Simulation summary

crystal	space group	theory	result
tetragonal Eu₂Pd₃AuGa₄	P4̄m2, no. 115	r²SCAN	unit cell volume (10 atoms) 197.5 Å³
monoclinic Ge₃Se₂Br₂	P2₁, no. 4	r2SCAN+rVV10	unit cell volume 365.1 Å³; number of atoms in the cell 14
monoclinic AsS₂	C2, no. 5	optB88-vdW	unit cell volume 557.2 Å³; number of atoms in the cell 24
orthorhombic Na₂CaSe₂	Ibam, no. 72	GGA-PBEsol	unit cell volume (20 atoms) 591.5 Å³
orthorhombic WMoRuNi	Pmm2, no. 25	SevenNet-l3i5 (machine-learned potential)	unit cell volume (Z = 1) 57.29 Å³
orthorhombic La₃B₂N₄	Immm, no. 71	r²SCAN	unit cell volume 256.3 Å³; number of atoms in the cell 18; volume per atom 14.24 Å³
Ni2CuAl5	R-3m	r²SCAN	unit cell volume (hexagonal axes, 24 atoms) 344.9 Å³; volume per atom 14.37 Å³
Ba2PdCuP2	Amm2	GGA-PBEsol	unit cell volume 276.0 Å³; number of atoms in the cell 12
PdP2O6	Pmna	r2SCANh	unit cell volume (Z = 2) 244.8 Å³
Ba2ZrPdO6	Fm-3m	r²SCAN	unit cell volume (40 atoms) 549.5 Å³; volume per atom 13.74 Å³
tetragonal YbBe₂Si₂	P4/nmm, no. 129	r²SCAN	unit cell volume (10 atoms) 141.5 Å³
tetragonal Hf₂NiRu	P4/mmm, no. 123	r²SCAN	unit cell volume (4 atoms) 65.60 Å³; volume per atom 16.40 Å³